DFT results

DFT-r2SCAN predicts that Ba2Pd3CuSn4 [P-4m2, tetragonal] has an E_hull of 28 meV/atom, a crystal binding energy relative to isolated atoms of 3.98 eV per atom, a DOS at the Fermi level of 0.50 per eV per atom, a bare electronic specific heat coefficient γ of 11.7 mJ/(mol K²), a crystallographic density Dx of 7.73 g/cm3 and a spin-orbit-corrected formation energy per atom of -0.645 eV per atom.
DFT-r2SCAN predicts that Zr2CuP [P21/m, monoclinic] has an E_hull of 0.0 meV/atom, a crystal binding energy relative to isolated atoms of 5.61 eV per atom, a DOS at the Fermi level of 0.65 per eV per atom, a bare electronic specific heat coefficient γ of 6.08 mJ/(mol K²) and a crystallographic density Dx of 6.73 g/cm3.
DFT-r2SCAN gives Hf5Mn4Ag [P4/mmm, tetragonal] an E_hull of 126 meV/atom, a crystal binding energy relative to isolated atoms of 4.78 eV per atom, a DOS at the Fermi level of 0.71 per eV per atom, a bare electronic specific heat coefficient γ of 16.7 mJ/(mol K²), a crystallographic density Dx of 11.65 g/cm3 and a spin-orbit-corrected formation energy per atom of -0.030 eV per atom.
DFT-r2SCAN gives Sr4Zn2Ga [R-3m, rhombohedral] an E_hull of 68 meV/atom, a crystal binding energy relative to isolated atoms of 2.05 eV per atom, a DOS at the Fermi level of 0.74 per eV per atom, a bare electronic specific heat coefficient γ of 12.11 mJ/(mol K²) and a crystallographic density Dx of 3.88 g/cm3.
DFT-r2SCAN gives Pd3Sn2Se2 [R-3m, rhombohedral] an E_hull of 112 meV/atom, a crystal binding energy relative to isolated atoms of 3.80 eV per atom, a DOS at the Fermi level of 0.51 per eV per atom, a bare electronic specific heat coefficient γ of 8.40 mJ/(mol K²), a crystallographic density Dx of 8.31 g/cm3 and a spin-orbit-corrected formation energy per atom of -0.385 eV per atom.
DFT-r2SCAN predicts that Mg2Zn7 [R-3m, rhombohedral] has an E_hull of 32 meV/atom, a crystal binding energy relative to isolated atoms of 1.61 eV per atom, a DOS at the Fermi level of 0.25 per eV per atom, a bare electronic specific heat coefficient γ of 5.31 mJ/(mol K²) and a crystallographic density Dx of 5.87 g/cm3.
DFT-r2SCAN predicts that La3RhIrPdSn3 [P-6, hexagonal] has an E_hull of 0.0 meV/atom, a crystal binding energy relative to isolated atoms of 5.20 eV per atom, a DOS at the Fermi level of 0.56 per eV per atom, a bare electronic specific heat coefficient γ of 11.88 mJ/(mol K²), a crystallographic density Dx of 9.26 g/cm3 and a spin-orbit-corrected formation energy per atom of -0.951 eV per atom.
DFT-r2SCAN gives La2Mg4RuAg [Amm2, orthorhombic] an E_hull of 9 meV/atom, a crystal binding energy relative to isolated atoms of 3.20 eV per atom, a DOS at the Fermi level of 0.71 per eV per atom, a bare electronic specific heat coefficient γ of 13.36 mJ/(mol K²) and a crystallographic density Dx of 4.97 g/cm3.
r2SCAN+U predicts that Li4Cu3MnO8 [R-3m, rhombohedral] has an E_hull of 52 meV/atom, a DOS at the Fermi level of 0.26 per eV per atom, a bare electronic specific heat coefficient γ of 9.9 mJ/(mol K²) and a crystallographic density Dx of 4.83 g/cm3.
DFT-r2SCAN gives LaNiPdAs2 [P4/nmm] an E_hull of 0.0 meV/atom, a crystal binding energy relative to isolated atoms of 4.69 eV per atom, a DOS at the Fermi level of 0.36 per eV per atom, a bare electronic specific heat coefficient γ of 4.20 mJ/(mol K²) and a crystallographic density Dx of 8.27 g/cm3.
DFT-r2SCAN gives AgPd3S4 [P42/m, tetragonal] an E_hull of 23 meV/atom, a crystal binding energy relative to isolated atoms of 3.73 eV per atom, a DOS at the Fermi level of 0.27 per eV per atom, a bare electronic specific heat coefficient γ of 5.12 mJ/(mol K²) and a crystallographic density Dx of 6.30 g/cm3.
r2SCAN+rVV10 gives Ba2GaSe4 [P21/m, monoclinic] an E_hull of 35 meV/atom, a crystal binding energy relative to isolated atoms of 4.27 eV per atom, a DOS at the Fermi level of 0.07 per eV per atom, a bare electronic specific heat coefficient γ of 1.19 mJ/(mol K²) and a crystallographic density Dx of 5.27 g/cm3.
DFT-r2SCAN predicts that Ca2Au4Ga3Bi [P-4m2, tetragonal] has an E_hull of 73 meV/atom, a crystal binding energy relative to isolated atoms of 3.39 eV per atom, a DOS at the Fermi level of 0.43 per eV per atom, a bare electronic specific heat coefficient γ of 10.1 mJ/(mol K²), a crystallographic density Dx of 9.69 g/cm3 and a spin-orbit-corrected formation energy per atom of -0.522 eV per atom.
DFT-r2SCAN predicts that filled skutterudite TbFe4P12 has an E_hull of 24 meV/atom, a DOS at the Fermi level of 0.37 per eV per atom, a bare electronic specific heat coefficient γ of 15.0 mJ/(mol K²) and a crystallographic density Dx of 5.36 g/cm3.
DFT-r2SCAN gives Mg9In4 [I4/m, tetragonal] an E_hull of 21 meV/atom, a crystal binding energy relative to isolated atoms of 2.03 eV per atom, a DOS at the Fermi level of 0.37 per eV per atom, a bare electronic specific heat coefficient γ of 11.2 mJ/(mol K²) and a crystallographic density Dx of 3.86 g/cm3.
DFT-r2SCAN gives Y4Mg5 [I4/mmm, tetragonal] an E_hull of 66 meV/atom, a crystal binding energy relative to isolated atoms of 2.83 eV per atom, a DOS at the Fermi level of 0.62 per eV per atom, a bare electronic specific heat coefficient γ of 13.14 mJ/(mol K²) and a crystallographic density Dx of 3.18 g/cm3.